Simulation summary

[r2SCAN meta-GGA] MgIr4Al3 (I4/mmm): total magnetic moment per formula unit = 0.00 μB
[r2SCAN meta-GGA] Co2MnP (I-4): magnetic moment = 5.27 μB per formula unit
[r2SCAN meta-GGA] stibiocolumbite (NbSbO4): magnetic moment per formula unit = 0.00 μB
[r2SCAN meta-GGA] Ni3Li2TeO8 (R-3m) (remark: another spin order may be lower): net moment = 4.00 μB/formula unit
[r2SCAN+U] Cr2NbO6 (P42/mnm): net magnetic moment = 5.00 μB per formula unit
[HSE06 hybrid DFT] GaSb3O6 (Cmc21): total spin moment per formula unit = 0.00 μB
[r2SCAN meta-GGA] Al2InNaSe4 (I422): net magnetic moment = 0.00 μB per formula unit
[r2SCAN+rVV10] LaLiS2 (R-3m): magnetic moment = 0.00 μB per formula unit
[r2SCAN meta-GGA] Y4La4Ca (P-1): net moment per formula unit = 0.00 μB
[r2SCAN meta-GGA] ScSF (Cmcm): net moment per formula unit = 0.00 μB
[r2SCAN meta-GGA] Al2CuO4 (P-1): total spin moment per formula unit = 0.00 μB
[DFT (PBEsol)] Ni6Pt6CoMn (Cm) (remark: another spin order may be lower): magnetic moment per formula unit = 10.59 μB